Calculated properties

At the BEEF-vdW level, TiRuAl2 (P-6m2) shows a cell volume V of 61.65 Å³ and a number of atoms in the cell of 4.
At the rev-vdW-DF2 level, HfMoS3Te (P3m1) shows a cell volume of 129.0 Å³, a number of atoms in the cell of 6 and a volume per atom of 21.50 Å³.
At the SG4 level, Ag2Y3La (P4/mmm) shows a cell volume (6 atoms) of 159.0 Å³.
According to DFT-PBEsol, ZnAgPdSc (Imm2) has a unit cell volume of 129.4 Å³, a number of atoms in the cell of 8 and a volume per atom of 16.17 Å³.
According to RPBE, 2H-NiAgO2 (P63/mmc) (remark: doubtful) has a unit cell volume of 97.01 Å³ and a number of formula units Z of 2.
According to r2SCAN+rVV10, Sc2Co12P7 (P-6) has a unit cell volume of 235.6 Å³, a number of formula units Z of 1 and a volume per atom of 11.22 Å³.
At the vdW-DF3-opt2 level, Al2CuO4 (Fd-3m) shows a unit cell volume (Z = 8) of 534.2 Å³ and a volume per atom of 9.540 Å³.
According to SevenNet-l3i5 (machine-learned potential), K2Na3F5 (R-3m) has a unit cell volume (hexagonal axes, 30 atoms) of 466.1 Å³.
According to MACE-MPA-0 (machine-learned potential), CoRuPt2Ni6Al6 (Imm2) has a unit cell volume of 401.8 Å³ and a number of formula units Z of 2.
According to MACE-MPA-0 (machine-learned potential), Sn2Zn2La3 (Immm) has a unit cell volume of 403.8 Å³ and a number of atoms in the cell of 14.
According to DFT-r2SCAN, CuAu-type InCuS2 has a volume of the unit cell (Z = 1) of 84.88 Å³.
At the DFT-PBEsol level, B4PAsBiSb (Pm) shows a volume of the conventional unit cell of 251.6 Å³ and a number of formula units Z of 2.
According to DFT-HSE06, Zr6CSb (R-3) has a cell volume (hexagonal axes, 24 atoms) of 500.6 Å³.
According to PET-OMat-S (machine-learned potential), SnMgLi2Te4 (P2/m) has a unit cell volume (8 atoms) of 215.1 Å³ and a volume per atom of 26.89 Å³.
According to DFT-r2SCAN, Al4Ni2ScLa (Amm2) has a conventional cell volume of 285.1 Å³ and a number of atoms in the cell of 16.
According to DFT-PBEsol, AuCa2Sr (Pnma) has a conventional cell volume (16 atoms) of 539.5 Å³.
At the DFT-r2SCAN level, tau7-Al3Fe2Si3 shows a volume of the conventional unit cell (Z = 8) of 831.4 Å³.
According to DFT-PBE, TiS2 (Pnnm) has a volume of the conventional unit cell (Z = 2) of 115.2 Å³ and a volume per atom of 19.20 Å³.
According to DFT-PBEsol, CrBiSiO5 (C2/c) has a cell volume (Z = 4) of 371.5 Å³.
At the BEEF-vdW level, In5AlP6 (Pm) shows a unit cell volume (12 atoms) of 307.5 Å³.
At the DFT-PBEsol level, In3Co2Y3 (P-62m) shows a unit cell volume of 168.8 Å³, a number of atoms in the cell of 8 and a volume per atom of 21.09 Å³.
At the DFT-PBEsol level, Zn2Hg3STe4 (Cm) shows a cell volume V of 593.8 Å³ and a number of formula units Z of 2.
According to DFT-PBEsol, Ga3GdO6 (Cm) has a volume of the unit cell (20 atoms) of 242.0 Å³.
According to DFT-r2SCAN, GaZn2Y3 (C2/m) has a unit cell volume of 272.4 Å³ and a number of atoms in the cell of 12.